{"formula": "TaTiW2", "sg": "Pm-3m", "xc": "DFT (LDA)", "calculated band gap [eV]": 0.00}
{"formula": "Cs4RbCuO2Te", "sg": "P4/mmm", "case": "+3.38% shear strain between [110] and [001]", "xc": "hybrid DFT (HSE06)", "calculated band gap [eV]": 1.96}